According to r2SCAN meta-GGA, Pt6Si5 (P21/m) (at 600 K) has a frequency below which heat is carried in 100 nm grains (50%) of 44 cm-1 and a frequency below which heat is carried in 100 nm grains (90%) of 116 cm-1.
At the r2SCAN meta-GGA level, orthorhombic V2ZnO6 (Pbcn) shows a rms displacement along one axis at 0 K (Zn) of 0.043 Å, a rms displacement along one axis at 0 K (V) of 0.037 Å and a rms displacement along one axis at 0 K (O) of 0.055 Å.